{"compound": "Rb₂YNp₃O₁₂", "space_group": "P1̄", "method": "r2SCAN+U", "ΔE_hull [meV/atom]": 62, "ρ_calc [g/cm3]": 5.62}
{"compound": "ZnInAlF₆", "space_group": "Imma", "method": "r2SCAN meta-GGA", "ΔE_hull [meV/atom]": 15, "E_coh per atom [eV per atom]": 4.40, "ρ_calc [g/cm3]": 4.21}
{"compound": "manganese hexafluorozirconate", "space_group": "C2/m", "lab value": "MnZrF6 (phase not stated): density 3.2 g/cm³ (directly measured density)", "method": "r2SCAN+U+rVV10", "ΔE_hull [meV/atom]": 98, "ρ_calc [g/cm3]": 3.92}
{"compound": "BaSrTiSe4", "space_group": "P21/m", "method": "r2SCAN+rVV10", "ΔE_hull [meV/atom]": 19, "E_coh per atom [eV per atom]": 4.77, "ρ_calc [g/cm3]": 4.67}
{"compound": "chalcopyrite In₀.₅Ga₀.₅Sb", "method": "r2SCAN+rVV10", "ΔE_hull [meV/atom]": 5, "E_coh per atom [eV per atom]": 3.02, "ρ_calc [g/cm3]": 5.66, "DFT+SOC formation energy [eV per atom]": -0.199}
{"compound": "C10H22MnN4O16P4", "space_group": "P-1", "method": "r2SCAN+U+rVV10", "ΔE_hull [meV/atom]": 195, "ρ_calc [g/cm3]": 2.02}
{"compound": "Rb₅Sb₂Br₂", "space_group": "Cmce", "method": "r2SCAN+rVV10", "ΔE_hull [meV/atom]": 24, "E_coh per atom [eV per atom]": 2.58, "ρ_calc [g/cm3]": 3.73, "DFT+SOC formation energy [eV per atom]": -1.172}
{"compound": "Fe8SiO12", "space_group": "P21/m", "method": "r2SCAN+U", "ΔE_hull [meV/atom]": 8, "ρ_calc [g/cm3]": 4.98}
{"compound": "Ba₃Bi₂", "space_group": "P3̄m1", "method": "r2SCAN+rVV10", "ΔE_hull [meV/atom]": 21, "E_coh per atom [eV per atom]": 3.51, "ρ_calc [g/cm3]": 6.00, "DFT+SOC formation energy [eV per atom]": -1.141}
{"compound": "Li2CuCl4", "space_group": "C2/m", "method": "r2SCAN+U", "ΔE_hull [meV/atom]": 9, "ρ_calc [g/cm3]": 2.72}
{"compound": "SrAsF₅", "space_group": "Pbcm", "method": "r2SCAN meta-GGA", "ΔE_hull [meV/atom]": 28, "E_coh per atom [eV per atom]": 4.38, "ρ_calc [g/cm3]": 4.12}
{"compound": "PuH₂Br", "space_group": "R3̄m", "method": "r2SCAN+rVV10", "ΔE_hull [meV/atom]": 0.0, "E_coh per atom [eV per atom]": 3.54, "ρ_calc [g/cm3]": 8.17, "DFT+SOC formation energy [eV per atom]": -1.039}
{"compound": "Sr₂AgNpO₆", "space_group": "C2/m", "method": "r2SCAN meta-GGA", "ΔE_hull [meV/atom]": 48, "E_coh per atom [eV per atom]": 5.41, "ρ_calc [g/cm3]": 6.78, "DFT+SOC formation energy [eV per atom]": -2.649}
{"compound": "AgSn(SO₄)₂", "space_group": "R3̄", "method": "r2SCAN meta-GGA", "ΔE_hull [meV/atom]": 108, "E_coh per atom [eV per atom]": 4.13, "ρ_calc [g/cm3]": 4.59, "DFT+SOC formation energy [eV per atom]": -1.227}
{"compound": "AmZr₂F₁₂", "space_group": "C2/m", "method": "r2SCAN meta-GGA", "ΔE_hull [meV/atom]": 12, "E_coh per atom [eV per atom]": 5.47, "ρ_calc [g/cm3]": 5.52, "DFT+SOC formation energy [eV per atom]": -3.886}
{"compound": "CrZrO₄", "space_group": "P2/c", "method": "r2SCAN+U", "ΔE_hull [meV/atom]": 68, "ρ_calc [g/cm3]": 5.60}
{"compound": "Sc₃OCl₇", "space_group": "P3m1", "method": "r2SCAN+rVV10", "ΔE_hull [meV/atom]": 51, "E_coh per atom [eV per atom]": 4.93, "ρ_calc [g/cm3]": 2.61}
{"compound": "Li₄ScPu₃Se₈", "space_group": "R3̄m", "method": "r2SCAN meta-GGA", "ΔE_hull [meV/atom]": 6, "E_coh per atom [eV per atom]": 4.29, "ρ_calc [g/cm3]": 6.35, "DFT+SOC formation energy [eV per atom]": -1.755}
{"compound": "Sr₃Co₂NbO₉", "space_group": "C2", "method": "r2SCAN+U", "ΔE_hull [meV/atom]": 36, "ρ_calc [g/cm3]": 5.65}
{"compound": "ordered Hf₀.₅Zr₀.₅O₂", "space_group": "P4̄m2", "method": "r2SCAN meta-GGA", "ΔE_hull [meV/atom]": 38, "E_coh per atom [eV per atom]": 7.64, "ρ_calc [g/cm3]": 8.25, "DFT+SOC formation energy [eV per atom]": -3.731}
{"compound": "LiAu3ZrTe4", "space_group": "P-43m", "method": "r2SCAN+rVV10", "ΔE_hull [meV/atom]": 55, "E_coh per atom [eV per atom]": 3.75, "ρ_calc [g/cm3]": 7.77, "DFT+SOC formation energy [eV per atom]": -0.513}
{"compound": "BaSbO₃", "space_group": "C2/m", "method": "r2SCAN meta-GGA", "ΔE_hull [meV/atom]": 69, "E_coh per atom [eV per atom]": 4.82, "ρ_calc [g/cm3]": 6.68, "DFT+SOC formation energy [eV per atom]": -2.190}
{"compound": "CsKZrSe₃", "space_group": "C2/c", "method": "r2SCAN+rVV10", "ΔE_hull [meV/atom]": 26, "E_coh per atom [eV per atom]": 4.22, "ρ_calc [g/cm3]": 4.02}
{"compound": "ZnBeS₂", "space_group": "Pna2₁", "method": "r2SCAN meta-GGA", "ΔE_hull [meV/atom]": 14, "E_coh per atom [eV per atom]": 3.88, "ρ_calc [g/cm3]": 3.42}
{"compound": "MgVF6", "space_group": "C2/m", "method": "r2SCAN+U", "ΔE_hull [meV/atom]": 0.0, "ρ_calc [g/cm3]": 3.02}
{"compound": "SrMgVF₆", "space_group": "P3̄1c", "method": "r2SCAN+U", "ΔE_hull [meV/atom]": 29, "ρ_calc [g/cm3]": 3.59}
{"compound": "Cs₂BiGaBr₆", "space_group": "I4/m", "method": "r2SCAN+rVV10", "ΔE_hull [meV/atom]": 81, "E_coh per atom [eV per atom]": 2.91, "ρ_calc [g/cm3]": 4.58, "DFT+SOC formation energy [eV per atom]": -1.281}
{"compound": "CaAgF₃", "space_group": "Cmmm", "method": "r2SCAN meta-GGA", "ΔE_hull [meV/atom]": 121, "E_coh per atom [eV per atom]": 4.41, "ρ_calc [g/cm3]": 4.18}
{"compound": "Sr5TeSe4", "space_group": "I4/m", "method": "r2SCAN+rVV10", "ΔE_hull [meV/atom]": 18, "E_coh per atom [eV per atom]": 4.60, "ρ_calc [g/cm3]": 4.61, "DFT+SOC formation energy [eV per atom]": -2.298}
{"compound": "Tl₄MnCl₆", "space_group": "P4/mnc", "method": "r2SCAN+U+rVV10", "ΔE_hull [meV/atom]": 9, "ρ_calc [g/cm3]": 5.91, "DFT+SOC formation energy [eV per atom]": -1.232}
{"compound": "Sr₃Ca₃SnS₈", "space_group": "R3̄m", "method": "r2SCAN+rVV10", "ΔE_hull [meV/atom]": 38, "E_coh per atom [eV per atom]": 4.77, "ρ_calc [g/cm3]": 3.23, "DFT+SOC formation energy [eV per atom]": -2.066}
{"compound": "CsRbWS4", "space_group": "P21/m", "method": "r2SCAN+rVV10", "ΔE_hull [meV/atom]": 5, "E_coh per atom [eV per atom]": 4.38, "ρ_calc [g/cm3]": 4.00, "DFT+SOC formation energy [eV per atom]": -1.180}